Computed values

K3ReO2(CN)4 (P-1, #2) / r2SCAN / electron density of states mass: 9.1 m_e / effective density of conduction states at 300 K: 6.9e+20 per cm³ / distance to the next conduction band: 0.00 eV / hole mass: 23 m_e / hole density of states mass: 19 m_e / effective density of valence states at 300 K: 2e+21 per cm³